Calculated properties

r2SCAN with HSE06 band edges run on Ba4Hf3O10 in #139, Va_Ba center, on the 4e position, fractional coordinates 0, 0, 0.3 (remark: further charges may be stable) finished: (2+/-) thermodynamic transition level above the valence band edge = 0.18 eV, (2+/-) thermodynamic transition level below the conduction band edge = 5.01 eV, (-/2-) thermodynamic transition level above the valence band edge = 0.86 eV, (-/2-) thermodynamic transition level below the conduction band edge = 4.32 eV
r2SCAN+rVV10 run on LiBr(100) covered by MgIn2S4(100) finished: work per unit area to separate the interface into two free surfaces = 0.245 J/m2, shortest interatomic distance across the interface = 2.53 Å, dipole-induced potential shift at the interface = 0.0602 eV
r2SCAN run on IrPdGe2 in #31 finished: electron occupation of the 5d subshell per iridium atom = 8.1, Ir 5d-band center vs. EF (occupied states) = -3.20 eV, electron occupation of the 4d subshell per palladium atom = 9.2, Pd 4d-band center vs. EF (occupied states) = -4.11 eV, electron occupation of the 4s subshell per germanium atom = 1.4, Ge 4s-band center vs. EF (occupied states) = -9.28 eV
r2SCAN+rVV10 with HSE06 band edges run on PbTi3O7(001)/CaF2(111) interface finished: valence band discontinuity ΔEv (positive if higher in PbTi3O7) = 3.42 eV, conduction band discontinuity ΔEc (positive if higher in PbTi3O7) = -2.79 eV
r2SCAN run on ScGaAl2O6 in C2/c, at 600 K finished: κ_lat = 4.6 W/mK, lattice thermal conductivity κ_pure of isotopically pure material = 4.6 W/mK, polycrystalline lattice thermal conductivity (100 nm grain size) = 3.6 W/mK, lattice heat diffusivity = 1.3 mm²/s, volumetric specific heat at constant volume = 3.51 MJ/(m³ K), anharmonic phonon linewidth as a percentage of phonon frequency (weighted by heat capacity) = 3.5
r2SCAN+rVV10 run on Pnma YCrO3(001) on P-43m Cu3TaS4(110) finished: work per unit area to separate the interface into two free surfaces = 1.34 J/m2, shortest interatomic distance across the interface = 1.90 Å, dipole-induced potential shift at the interface = -0.433 eV
MACE-MPA-0 (machine-learned potential) run on Ca2ZrPt3Ge4 in #115 finished: bulk modulus B0 = 92 GPa
r2SCAN+U run on NiSeO2 in #1 finished: elastic tensor component C24 = -6.0 GPa, elastic tensor component C25 = 2.0 GPa, elastic tensor component C26 = -17.0 GPa, elastic tensor component C34 = 7.7 GPa, elastic tensor component C35 = -2.4 GPa, elastic tensor component C36 = -1.7 GPa
r2SCAN run on ScZrSe3 in #12 finished: λ_dip (reflectance) = 700 nm, dip reflectivity R_dip = 20 %
mBEEF run on NbMoAl6 in P4/mmm, -4.5% uniaxial strain along [001] finished: N(E) within ~0.2 eV of EF = 0.446 states/eV per atom, energy difference ΔE with respect to the unstrained lattice = 23.90 meV/atom, uniaxial normal stress (compression negative) = -11.46 GPa
HSE06 with spin–orbit coupling run on YNbRh2Sb2 in #31, hole carriers finished: thermopower at 900 K for a doping level of 1e+18 cm⁻³ = 616 μV K⁻¹, thermopower at 900 K for a doping level of 1e+19 cm⁻³ = 470 μV K⁻¹, thermopower at 900 K for a doping level of 1e+20 cm⁻³ = 280 μV K⁻¹, thermopower at 900 K for a doping level of 1e+21 cm⁻³ = 138 μV K⁻¹
LDA (VWN) run on Sn2CuIn in #123 (remark: doubtful) finished: Fermi velocity averaged over the Fermi surface = 9.914 10⁵ m/s
r2SCAN run on MgAg3Au2 in #65 finished: g(EF) = 0.26 per eV per atom
HSE06 run on Na2MnGeO4 in Pc finished: largest sphere-integrated Mn moment magnitude = 4.05 μB
r2SCAN+rVV10 run on KLiIn2Br8 in #119 finished: m*_DOS (electrons) = 0.43 m0, electron effective density of states (Nc) at 300 K = 7.1e+18 cm^-3, ΔE to next CB = 1.01 eV, hole effective mass mh* = 3.7 m0, m*_DOS,h = 9.1 m0, hole effective density of states (Nv) at 300 K = 6.9e+20 cm^-3
r2SCAN+rVV10 run on Sr3AlN3(011) surface in #14 (remark: may be polar) finished: γ_surf = 0.93 J/m2
PBEsol run on Ir5Ni3 in #119, (001)-plane biaxial strain: -1.6% finished: mean atomic volume = 12.6 Å3/atom
PBEsol+DMFT at 600 K with a fixed double counting run on Hf4CoPd11 in #12, double counting: fixed, bands: pbesol, kelvin: 600 finished: magnetic-ion contribution to the states at the poorer edge of the DMFT gap (0 if there is no gap or a wide band sets it) = 0.00 %
r2SCAN and HSE06 run on NaCu3F7 in #15 finished: highest infrared-active longitudinal optical mode frequency = 618 cm-1
HSE12s run on LuIn2Al in #123 finished: lowest Γ-point phonon frequency excluding acoustic modes (imaginary reported as negative) = 92.32 cm-1
r2SCAN run on AgVO3 in #148 finished: ab-plane hole mass = 2.1 m0, hole effective mass along the c axis = 3.1 m0
r2SCAN run on Rb4Ge3B6O17 in #9 finished: convex hull distance ΔE_hull = 0.0 meV/atom, crystal binding energy relative to isolated atoms = 5.67 eV/atom, ρ = 3.66 g/cm³
r2SCAN+rVV10 shifted to the HSE06 gap run on Cs3KAu2H6 in #164 finished: n∞ = 1.91, electronic dielectric constant = 3.65, index of refraction at 589 nm = 2.00, static electronic birefringence = 0.096, birefringence at 589 nm = 0.124, Abbe number = 12
r2SCAN run on CaAuZn3 in #63 finished: mean atomic volume = 19.2 Å3/atom
MACE-MPA-0 (machine-learned potential) run on Ti4AgAu5 in #65 finished: G_Hill = 35.78 GPa, modulus of elasticity (Hill average) = 99.02 GPa, max. Γ phonon freq. (computed cell) = 218.9 cm-1, Hill-averaged Poisson ratio = 0.384, polycrystalline P-wave velocity = 3.921 km s⁻¹, transverse sound velocity vt of the polycrystalline aggregate = 1.703 km s⁻¹
HSE06 run on Na2SrNpO4 in #10 finished: calculated lowest direct bandgap = 3.17 eV
r2SCAN run on YRu2Si2 in #139 finished: mean onsite force constant of the yttrium atoms = 86 N/m, mean onsite force constant of the ruthenium atoms = 270 N/m, mean onsite force constant of the silicon atoms = 208 N/m
PBEsol run on Mg3ZnO4 in #12, (100)-plane biaxial strain: -0.75% finished: calculated E_gap = 3.25 eV
r2SCAN run on Mg5Rh6Zn in #71 finished: interband imaginary permittivity ε″ at 0.5 eV = 49, interband imaginary permittivity ε″ at 0.75 eV = 23, interband imaginary permittivity ε″ at 1 eV = 14, interband imaginary permittivity ε″ at 1.25 eV = 11, interband imaginary permittivity ε″ at 1.5 eV = 9.2, interband imaginary permittivity ε″ at 2 eV = 9.6
r2SCAN run on V4Os in #84 finished: mean energy for a set of vacant lattice sites = 3.14 eV
r2SCAN+rVV10 run on Pb2Sb2Te5 in P-3m1 finished: formation energy = -0.28 eV/atom
r2SCAN run on La2NiSn in #62 finished: real part of the dielectric function at 633 nm = 1.7, ε2 at 633 nm = 18